Within r2SCAN+rVV10, from the optical spectrum, BaIn4Sn4 in I4/mmm, tetragonal is found to have a plasma energy of the free electrons of 3.20 eV. Within PBE0, TiSiC2 in R3m, rhombohedral (-1% isotropic strain within the (0001) plane) is found to have a theoretical smallest direct gap of 2.870 eV.